Simulation summary

Task: estimate the r2SCAN+rVV10 result for La2Rh2I in No. 194.
Answer: density 7.22 g/cm³, energy above competing phases 27 meV/atom, cohesive energy 5.33 eV/atom and states at Fermi level 0.64 per eV per atom

Q: What does DFT-r2SCAN give for Rb2AuI in No. 225?
A: The density is 5.22 g/cm³ and the cohesive energy is 2.52 eV/atom.

Task: estimate the DFT-r2SCAN result for BaNiF6 in No. 148.
Answer: density 4.87 g/cm³, energy above competing phases -145 meV/atom and cohesive energy 4.27 eV/atom

Q: What does DFT-r2SCAN give for K3VO4 in I-43m?
A: The density is 2.76 g/cm³, the energy above competing phases is 71 meV/atom and the cohesive energy is 4.62 eV/atom.